Calculations on tetragonal SiWO₅ (I4mm, tetragonal) with PET-OMat-S (machine-learned potential) yield a conventional cell volume of 213.7 Å³ and a number of atoms in the cell of 14.
With PET-OMat-S (machine-learned potential), we obtain for orthorhombic Ga₃P₂As (Imm2, orthorhombic) a conventional cell volume (12 atoms) of 261.4 Å³.
Calculations on cubic Li₂AgSb (F4̄3m, cubic) with DFT (r2SCAN) yield a conventional cell volume (Z = 4) of 289.5 Å³.
Calculations on LiNiPd2 (P4/mmm) with DFT (r2SCAN) yield a conventional cell volume of 52.40 Å³ and a number of formula units Z of 1.
With DFT (r2SCAN), we obtain for hexagonal Ba₄Sb₂O₉ (P6₃/m, hexagonal) a conventional cell volume (Z = 2) of 531.9 Å³.
With PET-MAD-S 1.6 (machine-learned potential), we obtain for rhombohedral TiSn₃S₇Te (R3m, rhombohedral) a conventional cell volume (hexagonal axes) of 869.1 Å³ and a number of formula units Z of 3.
Calculations on VCoGe (F-43m) with DFT (r2SCAN) yield a conventional cell volume of 163.6 Å³ and a number of formula units Z of 4.
With DFT (r2SCAN), we obtain for rhombohedral Zr₄C₃ (R3̄m, rhombohedral) a conventional cell volume (hexagonal axes, 21 atoms) of 316.5 Å³ and a volume per atom of 15.07 Å³.
With SevenNet-l3i5 (machine-learned potential), we obtain for Ir2PtPdSi4 (Pm) a conventional cell volume (Z = 1) of 119.7 Å³.
With r2SCAN+rVV10, we obtain for PbThCl8 (Cm) a conventional cell volume (Z = 2) of 689.8 Å³.
Calculations on Sn2GeSi7 (Imm2) with GFN1-xTB (tight binding) yield a conventional cell volume of 479.2 Å³, a number of formula units Z of 2 and a volume per atom of 23.96 Å³.
Calculations on rhombohedral GaF₃ (gallium(III) fluoride) (R3̄c, rhombohedral) with DFT-LDA yield a conventional cell volume (hexagonal axes, Z = 6) of 259.1 Å³.